Computed values

Crystal	Symmetry	Case	Method	Remark	Result
Ca4YScN4	P3m1	-	r2SCAN meta-GGA	-	average volume per atom 19 Å3/atom
NaCaBiO3	C2/c	-	r²SCAN shifted to the HSE06 gap	-	E_onset (direct absorption, α = 1/μm) 3.12 eV; calculated offset of the absorption onset above the band gap 0.04 eV; E_onset (direct absorption, α = 10/μm) 3.45 eV; α_dir(589 nm) 0.00 per μm; photovoltaic efficiency limit of a 0.5 μm film from direct optical transitions 3.2 %
Al4PN2Sb	P-4m2	-	r2SCAN meta-GGA	-	D(E) averaged from about 0.2 eV below to about 0.2 eV above EF 0.197 states/eV per atom
Co2Fe3P6TeO24	P1	-	HSE06 hybrid DFT	-	calculated VBM–CBM gap 1.3 eV
(10-11)-oriented GaRhF6 surface	R-3	terminated by a half-occupied layer of Ga over F, from the bulk band edges	r2SCAN meta-GGA	-	CBM depth below vacuum 4.8 eV
Ca2InAlS5	Cmc21	-	r2SCAN meta-GGA	-	static k value 16
BiAlTeO6	P312	holes	r²SCAN + SOC	-	maximum power factor per unit relaxation time (PF/τ) for Seebeck magnitudes ≥ 100 μV/K at 300 K 6.8 ×10¹⁰ W/(m K² s)
Zr6RuIn2	P-62m	-	SevenNet-l3i5 (machine-learned potential)	-	C44 23.08 GPa; ν (Hill average) 0.437; longitudinal wave velocity of the polycrystalline aggregate 3.862 km s⁻¹; S-wave velocity of the polycrystalline material 1.290 km s⁻¹; Debye temperature derived from elastic moduli 155.4 K
Zr6Ir5Pd	P2/m	-	r2SCAN meta-GGA	-	DOS at EF 0.66 per eV per atom
SrTl2O2	R-3m	substitutional indium on the thallium site, 1 out of 14	HSE06+D3(BJ)	-	calculated largest spacing between adjacent energy levels near the Fermi level 1.713 eV; calculated energy separation between the highest filled and lowest empty states 1.713 eV
Ba2YBiO6	R-3	-	r2SCAN meta-GGA	-	E_above_hull 0.0 meV per atom; atomisation energy per atom 5.43 eV/atom; density 7.00 g cm⁻³; formation enthalpy with spin-orbit coupling -2.627 eV/atom
a-Ga0.9Hf0.1O1.33N0.15 on Ge	-	-	dielectric-dependent PBE0	a learned potential made the glass; this method failed its lab check	calculated Eg (insulator) 4.346 eV
amorphous Mg0.7Si0.3O0.95N0.24 on GaN	-	-	r²SCAN with hybrid band edges	a learned potential made the glass	valence band discontinuity (barrier for holes from GaN into Mg0.7Si0.3O0.95N0.24) 0.309 eV
In3GaAsBi3	R3m	-	DFT-LDA	-	Hill-averaged shear modulus GH 18.30 GPa; E_VRH 48.29 GPa; C11 70.77 GPa; C12 34.69 GPa; C13 27.98 GPa; C33 78.52 GPa
Fe4IrPd3	P4/mmm	-	DFT (PBEsol)	-	D(E) averaged from about 0.2 eV below to about 0.2 eV above EF 0.841 states/eV per atom; spin polarization near EF -14.09 %; highest spin magnetic moment among all atomic sites 2.947 μ_B
RbKOsCl6	P312	-	HSE06 hybrid DFT	-	calculated min. direct gap 1.69 eV
Mg2ZnBN3	P63/mmc	-	r2SCAN meta-GGA	-	average electron effective mass 0.25 m_e
Ca3TaN3	Cmcm	at 600 kelvin	r2SCAN meta-GGA	-	lattice thermal conductivity along the a axis 2.4 W m⁻¹ K⁻¹; b-axis lattice thermal conductivity 2.8 W m⁻¹ K⁻¹; κph ∥ c 3.2 W m⁻¹ K⁻¹
CsPbCo2Cl8	R-3	-	r²SCAN+U+rVV10	-	calculated VBM–CBM gap 0.0 eV
ordered Ba0.25Sr0.75Zn2	P3m1	-	r2SCAN meta-GGA	-	elastic stiffness constant C11 55.9 GPa; elastic stiffness constant C12 23.6 GPa; elastic stiffness constant C13 22.7 GPa; elastic stiffness constant C33 102 GPa; elastic stiffness constant C44 20.3 GPa; elastic stiffness constant C14 0.1 GPa
Bi2Mg4O9	P-3c1	electrons	HSE06 + SOC	-	thermopower S with 1e+18 carriers/cm³ at 600 K -453 μV/K; thermopower S with 1e+19 carriers/cm³ at 600 K -260 μV/K; thermopower S with 1e+20 carriers/cm³ at 600 K -100 μV/K
YNiAgZn	R3m	-	HSE06 hybrid DFT	-	wavenumber of the lowest-lying optical phonon at the Brillouin zone centre (negative if imaginary) 93.89 cm⁻¹
magnesium peroxide	Pa-3	substitutional rhenium on the magnesium site, 1 out of 8	EV93	doubtful: the moment doesn't fit the electron count, so bands are partly filled on this k-mesh	total spin moment per cell 0.739 μ_B; highest spin magnetic moment among all atomic sites 0.580 μ_B
D022 NbAl3	I4/mmm	-	HSE06 + SOC	-	intrinsic Saa(300 K) 2 μV/K; intrinsic Saa(600 K) 20 μV/K; intrinsic Saa(900 K) 31 μV/K; Seebeck coefficient along c at zero doping and T = 300 K -23 μV/K; Seebeck coefficient along c at zero doping and T = 600 K -14 μV/K; Seebeck coefficient along c at zero doping and T = 900 K -9 μV/K